* Ba₂LaSbO₆ (R3̄, No. 148): DFT-r2SCAN cell volume V (hexagonal axes, Z = 3) 484.9 Å³
* HfIrGe (Pnma, No. 62): DFT-r2SCAN unit cell volume 196.8 Å³, number of formula units Z 4, volume per atom 16.40 Å³
* AgZnAsO₄ (I4̄, No. 82): DFT-PBEsol volume of the unit cell (Z = 2) 203.5 Å³, volume per atom 14.53 Å³
* beta-triniobium octabromide: BLYP (remark: it relaxed far from the starting structure) unit cell volume (hexagonal axes, Z = 6) 3375 Å³
* Nb₂Cu₅Al (Pmmm, No. 47): DFT-PBEsol unit-cell volume (8 atoms) 109.6 Å³
* AgCuTl2S4 (I-4): r²SCAN+D4 cell volume V 378.2 Å³, number of atoms in the cell 16
* body-centered cubic gold: DFT-PBE unit-cell volume 36.01 Å³, number of atoms in the cell 2
* Ba₂Fe₂OS₂F₂ (I4/mmm, No. 139): DFT-r2SCAN conventional cell volume 324.0 Å³, number of formula units Z 2
* Sr4Au2O (I4/mmm): DFT-PBEsol unit cell volume 388.6 Å³, number of atoms in the cell 14
* VReCoPt (P2/m, No. 10): MACE-MPA-0 (machine-learned potential) unit cell volume (4 atoms) 53.68 Å³, volume per atom 13.42 Å³
* C₂N₄O₄Se₃ (C2/c, No. 15): rVV10 unit cell volume (Z = 4) 824.9 Å³
* Nb₁₀Si₆B (P3̄1m, No. 162): DFT-r2SCAN unit cell volume 262.5 Å³, number of atoms in the cell 17
* K₅H₃Br₂ (C2/m, No. 12): r²SCAN+rVV10 cell volume V (20 atoms) 550.4 Å³
* Al₂CS (R3m, No. 160): optB86b-vdW volume of the conventional unit cell (hexagonal axes, 12 atoms) 186.1 Å³, volume per atom 15.50 Å³
* NaAgGa₂O₄ (I4̄, No. 82): DFT-r2SCAN volume of the unit cell (Z = 2) 212.0 Å³
* SrNiGe₃ (I4mm, No. 107): r²SCAN+rVV10 unit cell volume 187.5 Å³, number of formula units Z 2
* LuAsO3 (P21/m): DFT-HSE06 unit cell volume 122.7 Å³, number of formula units Z 2, volume per atom 12.27 Å³
* W₃CAs (Cmcm, No. 63): r²SCAN+SOC unit-cell volume 273.8 Å³, number of formula units Z 4, volume per atom 13.69 Å³
* chalcopyrite magnesium silicon nitride (I4̄2d, No. 122): DFT-PBEsol unit cell volume (16 atoms) 171.9 Å³
* lithium scandium oxide (I4₁/amd, No. 141): DFT-r2SCAN volume of the unit cell 161.8 Å³, number of formula units Z 4
* Ba₂NiAlN₃ (P1̄, No. 2): DFT-r2SCAN cell volume V (Z = 2) 280.0 Å³, volume per atom 20.00 Å³
* MgPd5 (Cmmm): rMS-RPBEl unit-cell volume (Z = 2) 180.3 Å³, volume per atom 15.03 Å³
* CdHgTe₂ (R3m, No. 160): DFT-PBEsol volume of the unit cell (hexagonal axes) 412.9 Å³, number of atoms in the cell 12, volume per atom 34.41 Å³
* CdHg₂ZnS₂Se₂ (Pmm2, No. 25): Stillinger-Weber (force field) volume of the conventional unit cell (8 atoms) 200.8 Å³